Computed values

According to DFT-HSE06, the (0 0 1) surface plane of ordered Cu2Hg0.6Zn0.4SnS4 (space group C2) (terminated by a half-occupied layer of Hg over S, Cu, S, Sn, S, Cu, S, Hg, S, Cu, S, Sn and S, from the bulk band edges) has a surface ionization energy of 5.5 eV.
At the Boltzmann equation in PET-MAD, on a structure that the potential relaxed and DFT didn't level, MgTaCoPdSb2 (space group I212121) (temperature: 300) shows a share of the lattice thermal conductivity that is tunnelling between modes at 300 K by the Boltzmann equation in a learned potential of 2.00 %, a share of the heat-carrying phonons' scattering that is by four-phonon collisions at 300 K by the Boltzmann equation in a learned potential of 3.0 %, a free path beyond which half of the heat is carried at 300 K by the Boltzmann equation in a learned potential of 69.6 nm, a lattice thermal conductivity along a at 300 K by the Boltzmann equation in a learned potential of 5.83 W/(m K), a lattice thermal conductivity along b at 300 K by the Boltzmann equation in a learned potential of 6.38 W/(m K) and a lattice thermal conductivity along c at 300 K by the Boltzmann equation in a learned potential of 5.38 W/(m K).
According to r2SCAN+U, V2Sc2O7 (space group Fd-3m) has a volume of 10 Å³/atom.
According to HISS, CaTiPt2Ga (space group I-4m2) has a lowest optical phonon at the zone centre (negative if imaginary) of 97.27 cm⁻¹.
According to r2SCAN with HSE06 band edges, a N_O center in ZnBiO3 (space group R3) (9b (0.01, 0.31, 0.88), μ_i set by the competing phases the host would decompose into) has a formation energy with Fermi level at valence band top (charge +1) of 4.08 eV and a formation energy with Fermi level at valence band top (charge -1) of 5.91 eV.
According to r2SCAN+rVV10, SnLiNaAs2 (space group C2/m) has an electron mass (along b) of 0.046 m_e, an electron mass (at 16° from [101]) of 0.11 m_e and an electron mass (at 10° from [10−1]) of 0.30 m_e.
At the DFT-HSE06 level, SrPdO3 (space group R-3c) shows a computed least direct gap of 1.11 eV, a computed band gap with spin-orbit coupling of 1.12 eV and a computed least direct gap with spin-orbit coupling of 1.12 eV.
According to DFT-r2SCAN, Sn3CdRh2 (space group Fmmm) has a volume of 21 Å³/atom.
At the DFT-r2SCAN level, AlAu5Sc4 (space group P4/mmm) shows a formation energy of -0.8 eV/atom.
According to DFT-r2SCAN, SnPdRhLa (space group P-3m1) (remark: metallic, and in good metals electrons carry most of the heat) has a bulk over shear modulus of 2.63, a longitudinal sound speed of 3.75 km/s, a transverse sound speed of 1.88 km/s, a mean sound speed of 2.11 km/s, a Debye temperature of 225 K and a minimum lattice thermal conductivity of 0.54 W/(m K).
At the LMBJ level, NiCdRb2F6 (space group Fm-3m) (remark: not the ground state) shows a largest spin moment on one atom of 1.883 μB.
At the DFT-r2SCAN level, RuCa2H6 (space group Fm-3m) (at T = 300 K) shows a frequency below which heat is carried in 100 nm grains (50%) of 119 cm-1 and a frequency below which heat is carried in 100 nm grains (90%) of 191 cm-1.
At the DFT-r2SCAN level, AlNi4Sr2Ge3 (space group P-4m2) shows a width of hyperbolic range of 0.00 eV and a mean interband ε2 from 800 to 2500 nm of 33.
At the DFT-r2SCAN level, a neutral V_Ge center in Mn3Nb2Ge (space group R-3m) (supercell of 24 atoms) shows a density of states within about 0.4 eV of the Fermi level of 0.920 states/eV per atom, a spin polarisation near the Fermi level of -5.74 % and a largest spin moment on one atom of 2.741 μB.
According to DFT-r2SCAN, Sn2InAu (space group Cmcm) has a formation energy of 0.0 eV/atom.
At the r2SCAN+rVV10 level, Pt(111) [Fm-3m] on an In4Sn3O12(001) [P-1] substrate (remark: this method failed a lab check: work of separation) shows a work of separation of 1.48 J/m².
According to r2SCAN+rVV10, BeSb2 (space group C2/c) has a mean Bader charge (Be) of 1.46 e and a mean Bader charge (Sb) of -0.73 e.
At the r2SCAN+rVV10 level, NH4NO3 phase II shows an electron mass (in the ab plane) of 2.7 m_e and an electron mass (along c) of 1.9 m_e.
At the PET-MAD-S 1.6 (machine-learned potential) level, TiWB (space group Cmcm) shows a formation energy of -0.7 eV/atom.
According to DFT-r2SCAN, MgB10H8 (space group C2/c) has a magnetic moment of 0.0 μB/atom.
According to r2SCAN shifted to the HSE06 gap, BaHgSe2O6 (space group R-3) has a refractive index at long wavelengths of 1.90, an electronic permittivity of 3.60, a refractive index at 589 nm of 1.94, a birefringence at long wavelengths of 0.142, a birefringence at 589 nm of 0.153 and a Abbe number of 30.
According to DFT-r2SCAN, GaHo3O6 (space group Cmc2_1) has a rms displacement along one axis at 298 K (Ho) of 0.062 Å, a rms displacement along one axis at 298 K (Ga) of 0.066 Å and a rms displacement along one axis at 298 K (O) of 0.075 Å.
According to DFT-HSE06, AlRu3YAs (space group P-6m2) has a computed band gap of 0.0 eV.
According to r2SCAN+rVV10, BiLaOSe2 (space group P4/nmm) has an energy above hull of 0.0 meV/atom, a cohesive energy of 4.95 eV/atom, a density of 6.97 g/cm³ and a formation energy with spin-orbit coupling of -1.895 eV/atom.